DFT results

YIr3P2 (C2/m) was studied in r2SCAN, where its L* value equals 74, its a* equals -2, its b* equals 0.00 and its CIELAB chroma C* equals 2.

Within r2SCAN, Au1 Hf1 Zn1 (P63/mmc) is found to have a L* value of 81, an a* of -1, a b* of 8 and a CIELAB chroma C* of 8.

UMn2 (Fd-3m) was studied in r2SCAN, where its L* value equals 82, its a* equals 2, its b* equals 2 and its CIELAB chroma C* equals 3.

Within r2SCAN, As4 Ca1 La2 Pd4 (Pmmm) is found to have a L* value of 70, an a* of 1, a b* of -3 and a CIELAB chroma C* of 4.

Bi1 Pd1 Sb1 (P21/m) was studied in r2SCAN+rVV10, where its L* value equals 83, its a* equals -1, its b* equals 1 and its CIELAB chroma C* equals 1.

Ca2 Se4 Sr1 Y1 (P2/m) was studied in r2SCAN+rVV10, where its L* value equals 37, its a* equals -1, its b* equals -13 and its CIELAB chroma C* equals 13.

Within r2SCAN, Ag1 Cu2 In3 La3 (P-62m) is found to have a L* value of 82, an a* of -2, a b* of 5 and a CIELAB chroma C* of 5.

Co5 Ga2 Mn1 (I4/mmm) was studied in r2SCAN, where its L* value equals 79, its a* equals 0.00, its b* equals 7 and its CIELAB chroma C* equals 7.

Within r2SCAN, As2 Ni1 Sr2 (C2/m) is found to have a L* value of 70, an a* of -5, a b* of 8 and a CIELAB chroma C* of 9.

Within r2SCAN, Fe2 Rh1 Si1 (P4mm) is found to have a L* value of 78, an a* of 3, a b* of 2 and a CIELAB chroma C* of 4.

Ge1 Ir1 Nd1 (Pnma) was studied in r2SCAN, where its L* value equals 73, its a* equals 4, its b* equals -2 and its CIELAB chroma C* equals 5.

Al4 Pd1 Pt1 Y2 (Amm2) was studied in r2SCAN, where its L* value equals 79, its a* equals 1, its b* equals 3 and its CIELAB chroma C* equals 3.

La (lanthanum metal) (P6/mmm) was studied in r2SCAN, where its L* value equals 87, its a* equals 0.00, its b* equals -1 and its CIELAB chroma C* equals 1.

Within r2SCAN, HfNiP (P63/mmc) is found to have a L* value of 71, an a* of -1, a b* of 3 and a CIELAB chroma C* of 3.

Within r2SCAN, Ga1 Ta1 Zr1 (P4/nmm) is found to have a L* value of 75, an a* of 3, a b* of 0.00 and a CIELAB chroma C* of 3.

Ag1 Hf1 Zn1 (P-6m2) was studied in r2SCAN, where its L* value equals 83, its a* equals 0.00, its b* equals 5 and its CIELAB chroma C* equals 6.

Within r2SCAN, Ca1 P1 Pd1 (I41md) is found to have a L* value of 73, an a* of -3, a b* of 8 and a CIELAB chroma C* of 9.

Ir1 Mo1 V6 (Amm2) was studied in r2SCAN, where its L* value equals 81, its a* equals 2, its b* equals 3 and its CIELAB chroma C* equals 4.

Within r2SCAN, Al4 Nb1 V2 (I4/mmm) is found to have a L* value of 77, an a* of -3, a b* of 3 and a CIELAB chroma C* of 4.

Ca3 Cu4 Ge4 (Immm) was studied in r2SCAN, where its L* value equals 73, its a* equals 1, its b* equals 7 and its CIELAB chroma C* equals 7.

Pt1 Sr1 Zn2 (R3m) was studied in r2SCAN, where its L* value equals 82, its a* equals -2, its b* equals 13 and its CIELAB chroma C* equals 13.

Within r2SCAN, Ge3 Ru2 Tb3 (Cmcm) is found to have a L* value of 71, an a* of 2, a b* of 0.00 and a CIELAB chroma C* of 2.

Within r2SCAN, Ca2Pd5InAl2 (P4/mbm) is found to have a L* value of 83, an a* of 2, a b* of 9 and a CIELAB chroma C* of 9.

Cu1 Ga2 Mg1 Pt4 (R-3m) was studied in r2SCAN, where its L* value equals 75, its a* equals 1, its b* equals 5 and its CIELAB chroma C* equals 5.